crystal; symmetry; method; result
Sc2Cr2C3; C2/m; DFT-r2SCAN; "elastic modulus c11 297 GPa; elastic modulus c12 93.3 GPa; elastic modulus c13 109 GPa; elastic modulus c22 315 GPa; elastic modulus c23 104 GPa; elastic modulus c33 322 GPa"
InAlF6; C2/m; r2SCAN+rVV10; "elastic modulus c44 13.3 GPa; elastic modulus c55 124 GPa; elastic modulus c66 13.9 GPa; elastic modulus c15 -26.5 GPa; elastic modulus c25 16.6 GPa; elastic modulus c35 6.6 GPa"
YCrB4; Pbam; DFT-r2SCAN; "elastic modulus c11 516 GPa; elastic modulus c12 64.1 GPa; elastic modulus c13 68.3 GPa; elastic modulus c22 513 GPa; elastic modulus c23 73.5 GPa; elastic modulus c33 401 GPa"
Sc(IO3)3; R-3; r2SCAN+rVV10; "elastic modulus c11 91.5 GPa; elastic modulus c12 30.8 GPa; elastic modulus c13 22.4 GPa; elastic modulus c33 56.0 GPa; elastic modulus c44 21.2 GPa; elastic modulus c14 -2.1 GPa"
Sr6IrN; C2/m; r2SCAN+rVV10; "elastic modulus c11 51.1 GPa; elastic modulus c12 11.0 GPa; elastic modulus c13 21.6 GPa; elastic modulus c22 27.7 GPa; elastic modulus c23 6.7 GPa; elastic modulus c33 45.1 GPa"
Al2SnO4; Ama2; DFT-r2SCAN; "elastic modulus c11 138 GPa; elastic modulus c12 43.1 GPa; elastic modulus c13 38.2 GPa; elastic modulus c22 112 GPa; elastic modulus c23 18.6 GPa; elastic modulus c33 144 GPa"
AgTa2F12; P-1; r2SCAN+rVV10; "elastic modulus c45 -2.1 GPa; elastic modulus c46 -0.9 GPa; elastic modulus c56 -3.0 GPa"
Nb2V3Ni; P6_3/mmc; DFT-r2SCAN; "elastic modulus c11 296 GPa; elastic modulus c12 153 GPa; elastic modulus c13 142 GPa; elastic modulus c33 362 GPa; elastic modulus c44 72.7 GPa"
Sc5CoCu4; P4/mmm; DFT-r2SCAN; "elastic modulus c11 148 GPa; elastic modulus c12 68.7 GPa; elastic modulus c13 70.3 GPa; elastic modulus c33 150 GPa; elastic modulus c44 51.4 GPa; elastic modulus c66 51.6 GPa"
Zr2Ti3In3; Immm; DFT-r2SCAN; "elastic modulus c11 125 GPa; elastic modulus c12 84.1 GPa; elastic modulus c13 82.2 GPa; elastic modulus c22 130 GPa; elastic modulus c23 67.2 GPa; elastic modulus c33 155 GPa"
Sc2Hf3N4; P-3m1; DFT-r2SCAN; "elastic modulus c11 428 GPa; elastic modulus c12 90.0 GPa; elastic modulus c13 118 GPa; elastic modulus c33 405 GPa; elastic modulus c44 128 GPa; elastic modulus c14 21.3 GPa"
Sc2Hf2N3; C2/m; DFT-r2SCAN; "elastic modulus c11 384 GPa; elastic modulus c12 95.3 GPa; elastic modulus c13 105 GPa; elastic modulus c22 417 GPa; elastic modulus c23 92.5 GPa; elastic modulus c33 334 GPa"
SrPdO3; P6_3mc; DFT-r2SCAN; "elastic modulus c11 121 GPa; elastic modulus c12 37.0 GPa; elastic modulus c13 28.5 GPa; elastic modulus c33 234 GPa; elastic modulus c44 2.1 GPa"
K4W2O6S2·3H2O; C2/c; DFT-r2SCAN; "elastic modulus c11 40.6 GPa; elastic modulus c12 15.9 GPa; elastic modulus c13 16.2 GPa; elastic modulus c22 39.8 GPa; elastic modulus c23 19.3 GPa; elastic modulus c33 29.5 GPa"
pentahydroborite (CaB2O(OH)6·2H2O); -; r2SCAN+rVV10; "elastic modulus c44 20.5 GPa; elastic modulus c55 26.0 GPa; elastic modulus c66 25.0 GPa; elastic modulus c14 -1.7 GPa; elastic modulus c15 2.1 GPa; elastic modulus c16 -1.4 GPa"
Ti10Sn6Si; P-31m; DFT-r2SCAN; "elastic modulus c11 223 GPa; elastic modulus c12 89.7 GPa; elastic modulus c13 53.0 GPa; elastic modulus c33 219 GPa; elastic modulus c44 65.4 GPa; elastic modulus c15 19.9 GPa"
Y3Cu2Sn4; C2/m; DFT-r2SCAN; "elastic modulus c44 39.9 GPa; elastic modulus c55 28.5 GPa; elastic modulus c66 61.2 GPa; elastic modulus c15 -1.2 GPa; elastic modulus c25 17.2 GPa; elastic modulus c35 -11.4 GPa"
CaCuV2O7; P2/c; DFT-r2SCAN; elastic modulus c46 0.8 GPa
CaPdCu2Si; Imm2; DFT-r2SCAN; "elastic modulus c44 44.3 GPa; elastic modulus c55 41.3 GPa; elastic modulus c66 40.5 GPa"
Co2Mn3O8; Pmn2_1; r2SCAN+U; "elastic modulus c44 32.6 GPa; elastic modulus c55 48.4 GPa; elastic modulus c66 109 GPa"
CaB2N2H10; C2; r2SCAN+rVV10 and r2SCAN; elastic modulus c46 -0.7 GPa
K4In2Si8O21; P2_1/c; DFT-r2SCAN; elastic modulus c46 0.4 GPa
Hf2ON2; P1; DFT-r2SCAN; "elastic modulus c45 7.2 GPa; elastic modulus c46 0.4 GPa; elastic modulus c56 -0.2 GPa"
K2Pd3S4; Fddd; DFT-r2SCAN; "elastic modulus c44 8.8 GPa; elastic modulus c55 9.9 GPa; elastic modulus c66 10.0 GPa"